First-principles data

When NiInSe2 (Cc) is calculated with r²SCAN, the plasma frequency is 0.60 eV, the rms Fermi velocity is 1.56 ×10⁵ m/s, the resistivity times mean free path is 259 ×10⁻¹⁶ Ω m², the lowest plasma frequency is 0.52 eV, the highest plasma frequency is 0.68 eV and the resistivity times mean free path along best axis is 223 ×10⁻¹⁶ Ω m².